Q: What does HSE06 give for MgSc₂N in R-3m, no. 166?
A: The unit cell volume (hexagonal axes, Z = 3) is 210.9 Å³.

Task: estimate the LDA result for W₃MoS₂Se₆ in P3m1, no. 156.
Answer: unit cell volume 225.9 Å³ and number of atoms in the cell 12